Formula & Symmetry & Method & ρλ product along the least favorable axis [×10⁻¹⁶ Ω m²] \\
\hline
Sr3Ca2Au & No. 71 & r2SCAN meta-GGA & 30.5 \\
Hf2NbAu & No. 123 & r2SCAN meta-GGA & 12.0 \\